Computed values

| Formula | Symmetry | Case | Theory | Result |
|---|---|---|---|---|
| V0.25Pb0.75O | No. 129 | random alloy | r2SCAN+rVV10 | mean nearest neighbour distances (Pb–O) 2.34 Å; mean nearest neighbour distances (V–O) 1.99 Å |
| Mn0.75V0.25O2 | No. 136 | random alloy | r2SCAN+U | mean nearest neighbour distances (V–O) 1.91 Å; mean nearest neighbour distances (Mn–O) 1.89 Å |
| AgIn0.65Ga0.35Te2 | I-42d | random alloy | r2SCAN+rVV10 | mean nearest neighbour distances (In–Te) 2.80 Å; mean nearest neighbour distances (Ga–Te) 2.64 Å |
| MgSe0.622S0.378 | F-43m | random alloy | r2SCAN+rVV10 | mean nearest neighbour distances (Mg–Se) 2.56 Å; mean nearest neighbour distances (Mg–S) 2.46 Å |
| Cd0.375Zn0.625GeP2 | I-42d | random alloy | r2SCAN | mean nearest neighbour distances (Cd–P) 2.52 Å; mean nearest neighbour distances (Zn–P) 2.38 Å |
| Sr0.369Ba0.631O | No. 225 | random alloy | r2SCAN | mean nearest neighbour distances (Ba–O) 2.74 Å; mean nearest neighbour distances (Sr–O) 2.64 Å |
| Lu1.3Sc0.7Si2O7 | C2/m | random alloy | r2SCAN | mean nearest neighbour distances (Lu–O) 2.22 Å; mean nearest neighbour distances (Sc–O) 2.14 Å |
| Cu2VAsO7 | C2/c | random alloy | r2SCAN | mean nearest neighbour distances (V–O) 1.72 Å; mean nearest neighbour distances (As–O) 1.69 Å |